First-principles data

LuN (100) (Fm-3m) on a Ge (111) (Fd-3m) substrate was studied in r²SCAN+rVV10 with HSE06 band edges, where its ΔE_v (LuN relative to Ge) equals -0.830 eV and its ΔE_c (LuN relative to Ge) equals -0.437 eV.
V3Rh (Pm-3n) (at 600 K) was studied in r2SCAN meta-GGA, where its size of cubic forces relative to harmonic forces in per cent for classical thermal motion equals 14, its percent 4-phonon contribution to τ⁻¹ of heat-carrying phonons equals 15 and its percentage contribution of tunneling to thermal conductivity equals 1.
MgAu5As (P4/mmm) was studied in vdW-DF-C09, where its atomic volume equals 19 Å^3/atom.
A sheet of Mg2Al2S2Se3 (P-3m1) (2L) was studied in HSE06+D3, where its cleavage energy equals 0.2 J m-2.